When Pd6PtBi2 (space group C2/m) is calculated with r2SCAN, the resistivity times mean free path along worst axis is 19.3 ×10⁻¹⁶ Ω m².
When BiSbAs (space group Cm) is calculated with r2SCAN+rVV10, the resistivity times mean free path along worst axis is 217 ×10⁻¹⁶ Ω m².
When CrB-type nickel monoboride is calculated with r2SCAN, the resistivity times mean free path along worst axis is 14.3 ×10⁻¹⁶ Ω m².
We ran r2SCAN on Nb₅S₂ (space group C2/c) and found that its resistivity times mean free path along worst axis is 32.3 ×10⁻¹⁶ Ω m².